Simulation summary

According to r2SCAN+rVV10, TiSTe in P3m1 has a volume of the unit cell (Z = 2) of 143.4 Å³. At the PET-MAD-S 1.6 (machine-learned potential) level, ZnCN2 in R-3m shows a unit cell volume (hexagonal axes, Z = 3) of 126.6 Å³. At the DFT (r2SCAN) level, SrBF5 in C2/c shows a unit cell volume (28 atoms) of 507.4 Å³. At the PET-OMAD-S (machine-learned potential) level, stannite SnCu2BeSe4 shows a cell volume V (16 atoms) of 336.6 Å³.